{"formula": "PbIn2UCl8", "sg": "P2/m", "xc": "r2SCAN+rVV10", "μ_0M_s [T]": 0.063}
{"formula": "Cu2CoO4", "sg": "Fd-3m", "xc": "r2SCAN+U", "cell volume per atom [Å3/atom]": 10.1}
{"formula": "Fe3Ni3Sb4", "sg": "P-1", "xc": "r2SCAN+rVV10", "maximum on-site magnetic moment [Bohr magnetons]": 2.76, "μ_0M_s [T]": 0.00, "absolute value of the spin polarization at EF [%]": 0.00, "FM stabilisation energy against the most favourable competing order [meV per magnetic atom]": -16}
{"formula": "Ga5As3S3", "sg": "Pmm2", "case": "antisite As on the S sublattice, lattice site 2h, frac. coords 0.5 0.34 0.27, in the growth limit where the defect forms most readily", "xc": "r2SCAN with HSE06 band edges", "remark": "further charges may be stable", "formation energy (EF = Eg/2) [eV]": 0.51}